First-principles data

Fe5BeB2 (213) in #140 by DFT-r2SCAN → γ_surf 2.71 J/m^2
LaGa4 in #74 by DFT-r2SCAN → imaginary part of the interband dielectric function at 0.5 eV 116, imaginary part of the interband dielectric function at 0.75 eV 75, imaginary part of the interband dielectric function at 1 eV 66, imaginary part of the interband dielectric function at 1.25 eV 56, imaginary part of the interband dielectric function at 1.5 eV 47, imaginary part of the interband dielectric function at 2 eV 29
K4(O2)Br3 in #15 by r2SCAN+rVV10 → average Bader volume of K 21.4 Å3, average Bader volume of O 16.8 Å3, average Bader volume of Br 45.8 Å3
Imma Ca3GeO(001) on Fm-3m Mg2Si(110) by r2SCAN+rVV10 with HSE06 band edges → valence-band offset (film minus the substrate) 0.887 eV, conduction-band offset (film minus the substrate) 0.959 eV
TiCr5Tl2 in #115 by OFR2 → theoretical electronic band gap 0.00 eV
RbBeTiS3 in Cmcm by DFT-HSE06 → theoretical smallest direct gap 1.59 eV
Mg2SbSe in #166 by DFT-r2SCAN → formation energy per atom -0.84 eV per atom
Ca4Ta2O9 in P-3c1 by DFT-r2SCAN → vibrational Helmholtz free energy at 50 K 64 meV atom⁻¹, vibrational Helmholtz free energy at 100 K 63 meV atom⁻¹, vibrational Helmholtz free energy at 200 K 54 meV atom⁻¹, vibrational Helmholtz free energy at 298 K 37 meV atom⁻¹, vibrational Helmholtz free energy at 600 K -50 meV atom⁻¹, vibrational Helmholtz free energy at 1000 K -221 meV atom⁻¹
ScZr2Ge2 in #127 by DFT-r2SCAN → imaginary part of the interband dielectric function at 3 eV 13, imaginary part of the interband dielectric function at 5 eV 11
Zr5Al in #65 by DFT-r2SCAN → lowest q = 0 optical phonon frequency ν_opt (minus sign if imaginary) 99.69 cm⁻¹
Lu2O3(110)/AlInP2(112) [zincblende (110)] by r2SCAN+rVV10 → work of interfacial separation 0.96 J/m^2, shortest distance across the interface 1.78 angstrom, interfacial dipole shift -1.69 eV
α-BeCl2 by r2SCAN+rVV10 → bulk elastic modulus 14 GPa
Co4FePtNi12 in #2 by DFT-HSE06 → density of states N(E) averaged over approximately EF ± 0.4 eV 0.264 states/eV per atom, spin polarization near EF -20.76 %, largest local magnetic moment (spin contribution) 3.341 Bohr magnetons
CsLiTiS3 in Cmcm by DFT-r2SCAN → average electron effective mass 0.84 m₀
TmAlS3 in Ama2 by r2SCAN+rVV10 → CB effective mass mn* within the layers 0.45 m₀, DOS effective mass md* of the conduction band 0.99 m₀, effective density of states in the conduction band at 300 K 2.5e+19 cm⁻³, spacing of the two lowest CBs 0.09 eV, mh* 1.8 m₀, intralayer hole effective mass 3.5 m₀
Al3SbO7 in P-1 by DFT-r2SCAN → modulus of rigidity (G) 124 GPa, elastic modulus 312 GPa